Q: What does HSE06 hybrid DFT give for P vacancy in MgHgSi2P4 in I-4 (remark: further charges may be stable)?
A: The transition level ε(3+/1+) measured from the VBM is 0.39 eV, the transition level ε(3+/1+) measured down from the CBM is 1.80 eV, the transition level ε(1+/0) measured from the VBM is 0.96 eV, the transition level ε(1+/0) measured down from the CBM is 1.24 eV, the transition level ε(0/1-) measured from the VBM is 0.97 eV and the transition level ε(0/1-) measured down from the CBM is 1.23 eV.

Q: What does HSE06 hybrid DFT give for a Zn-for-Si substitution (ZnSi) in amorphous O<sub>66.67</sub>Si<sub>33.33</sub> (mean over sites) (remark: this method failed its lab check; a learned potential made the glass; HSE06 spreads holes too much in silica)?
A: The transition level ε(1-/2-) measured from the VBM is 3.94 eV and the transition level ε(1-/2-) measured down from the CBM is 3.55 eV.

Q: What does r2SCAN with HSE06 band edges give for interstitial Al in Ca3AlP3 in Pnma?
A: The transition level ε(1+/0) measured from the VBM is 1.54 eV and the transition level ε(1+/0) measured down from the CBM is 0.02 eV.

Task: estimate the HSE06 hybrid DFT result for interstitial Br (Br<sub>i</sub>) in PrOBr in P4/nmm (remark: 4f levels left out).
Answer: transition level ε(1+/0) measured from the VBM 1.81 eV, transition level ε(1+/0) measured down from the CBM 3.71 eV, transition level ε(0/1-) measured from the VBM 1.96 eV and transition level ε(0/1-) measured down from the CBM 3.57 eV

Task: estimate the r2SCAN with HSE06 band edges result for a Ce-for-Mg substitution (CeMg) in MgMoO<sub>4</sub>·H<sub>2</sub>O in P-1 (remark: further charges may be stable).
Answer: transition level ε(2+/1+) measured from the VBM 2.36 eV, transition level ε(2+/1+) measured down from the CBM 3.33 eV, transition level ε(1+/0) measured from the VBM 4.73 eV and transition level ε(1+/0) measured down from the CBM 0.96 eV

Q: What does HSE06 hybrid DFT give for a Sm atom occupying a Mg lattice site in olivine-type Mg₂SiS₄ (on the 4c site with fractional coordinates (0.23, 0.25, 0.49)) (remark: further charges may be stable; 4f levels left out)?
A: The transition level ε(1+/1-) measured from the VBM is 3.30 eV and the transition level ε(1+/1-) measured down from the CBM is 0.73 eV.

Task: estimate the HSE06 hybrid DFT result for a Ni-for-Mg substitution (NiMg) in Mg<sub>2</sub>ZnSe<sub>2</sub>S in Cmc2<sub>1</sub>.
Answer: transition level ε(1+/0) measured from the VBM 0.01 eV, transition level ε(1+/0) measured down from the CBM 3.52 eV, transition level ε(0/1-) measured from the VBM 2.51 eV and transition level ε(0/1-) measured down from the CBM 1.02 eV

Q: What does r2SCAN+rVV10 with HSE06 band edges give for antisite Sb on the Ge sublattice (SbGe) in GeSb<sub>2</sub>Te<sub>4</sub> in R3m?
A: The transition level ε(1+/0) measured from the VBM is 0.40 eV and the transition level ε(1+/0) measured down from the CBM is 0.00 eV.

Task: estimate the r2SCAN+rVV10 with HSE06 band edges result for a vacant Cs site (VCs) in CsGaSe<sub>3</sub> in P2<sub>1</sub>/c (remark: further charges may be stable).
Answer: transition level ε(0/1-) measured from the VBM 0.65 eV and transition level ε(0/1-) measured down from the CBM 2.08 eV

Q: What does r2SCAN meta-GGA give for a Mg-for-Zr substitution (MgZr) in m-ZrO<sub>2</sub>?
A: The transition level ε(0/2-) measured from the VBM is 0.57 eV.

Task: estimate the HSE06 hybrid DFT result for a Sb-for-Sn substitution (SbSn) in inverse spinel Zn<sub>2</sub>SnO<sub>4</sub> in P4<sub>1</sub>22.
Answer: transition level ε(1+/0) measured from the VBM 3.29 eV and transition level ε(1+/0) measured down from the CBM 0.03 eV

Q: What does r2SCAN with HSE06 band edges give for N on S's site in CaHfS3 in Pnma (site 4c at 0.47 0.25 0.62)?
A: The transition level ε(3+/1-) measured from the VBM is 0.35 eV and the transition level ε(3+/1-) measured down from the CBM is 1.99 eV.

Q: What does r2SCAN with HSE06 band edges give for Ni on Nb's site in NbO(AsO4) in P4/n (remark: further charges may be stable)?
A: The transition level ε(2+/1+) measured from the VBM is 1.00 eV, the transition level ε(2+/1+) measured down from the CBM is 3.83 eV, the transition level ε(1+/0) measured from the VBM is 1.33 eV, the transition level ε(1+/0) measured down from the CBM is 3.50 eV, the transition level ε(0/1-) measured from the VBM is 2.00 eV and the transition level ε(0/1-) measured down from the CBM is 2.84 eV.

Q: What does DD-RSH-CAM give for a vacant O site (VO) in Ba<sub>2</sub>YHO<sub>3</sub> in P4/nmm (site 2c at 0.25 0.25 0.92)?
A: The transition level ε(1-/2-) measured from the VBM is 5.35 eV and the transition level ε(1-/2-) measured down from the CBM is 0.45 eV.

Q: What does HSE06 hybrid DFT give for interstitial H (H<sub>i</sub>) in Zn<sub>4</sub>B<sub>6</sub>O<sub>13</sub> in I-43m?
A: The transition level ε(1+/1-) measured from the VBM is 4.17 eV and the transition level ε(1+/1-) measured down from the CBM is 1.30 eV.

Q: What does r2SCAN with HSE06 band edges give for a Ti-for-Nb substitution (TiNb) in Nb<sub>2</sub>Pd<sub>3</sub>Se<sub>8</sub> in Pbam?
A: The transition level ε(0/1-) measured from the VBM is 0.09 eV and the transition level ε(0/1-) measured down from the CBM is 0.91 eV.

Q: What does HSE06 hybrid DFT give for interstitial Ga in Ca3Ga2N4 in C2/c?
A: The transition level ε(3+/1+) measured from the VBM is 2.02 eV, the transition level ε(3+/1+) measured down from the CBM is 1.16 eV, the transition level ε(1+/1-) measured from the VBM is 2.35 eV, the transition level ε(1+/1-) measured down from the CBM is 0.82 eV, the transition level ε(1-/2-) measured from the VBM is 2.51 eV and the transition level ε(1-/2-) measured down from the CBM is 0.67 eV.

Q: What does DD-RSH-CAM give for antisite N on the S sublattice (NS) in Hf<sub>2</sub>N<sub>2</sub>S in P-3m1?
A: The transition level ε(0/1-) measured from the VBM is 0.01 eV and the transition level ε(0/1-) measured down from the CBM is 1.88 eV.

Q: What does r2SCAN meta-GGA give for O vacancy in cubic Y2O3 in Ia-3 (remark: at or just beyond a band edge in HSE06)?
A: The transition level ε(1-/2-) measured from the VBM is 5.12 eV.

Task: estimate the HSE06 hybrid DFT result for N on As's site in Ba2SrAs4 in Fdd2 (site 16b at 0.09 0.33 1.0).
Answer: transition level ε(1+/0) measured from the VBM 0.33 eV and transition level ε(1+/0) measured down from the CBM 0.85 eV

Task: estimate the r2SCAN meta-GGA result for Ca on Hf's site next to a vacancy of O in monoclinic HfO2 in P21/c (remark: the host may rearrange around Ca_Hf–v_O(+2); a lower state of Ca_Hf–v_O(+2) may be missing).
Answer: transition level ε(2+/0) measured from the VBM 0.01 eV

Q: What does r2SCAN with HSE06 band edges give for a Tm-for-Mg substitution (TmMg) in MgGa<sub>2</sub>SiN<sub>4</sub> in I-42m (remark: 4f levels left out)?
A: The transition level ε(1+/0) measured from the VBM is 4.15 eV and the transition level ε(1+/0) measured down from the CBM is 0.05 eV.

Task: estimate the r2SCAN with HSE06 band edges result for antisite P on the In sublattice (PIn) in ordered In<sub>0.5</sub>Al<sub>0.5</sub>P in P-4m2.
Answer: transition level ε(2+/1+) measured from the VBM 0.97 eV, transition level ε(2+/1+) measured down from the CBM 1.30 eV, transition level ε(1+/0) measured from the VBM 1.29 eV, transition level ε(1+/0) measured down from the CBM 0.98 eV, transition level ε(0/1-) measured from the VBM 1.80 eV and transition level ε(0/1-) measured down from the CBM 0.48 eV

Task: estimate the DD-RSH-CAM result for I on Te's site in TiGeTe6 in C2/m (site 4i at 0.35 0 0.98).
Answer: transition level ε(1+/0) measured from the VBM 0.52 eV and transition level ε(1+/0) measured down from the CBM 0.00 eV